DFT results

With r²SCAN with HSE06 band edges, we obtain for S on Cd's site in Mg4CdS5 in I-4m2 an emission FWHM at 300 K for hole capture in charge state -1 of 0.56 eV.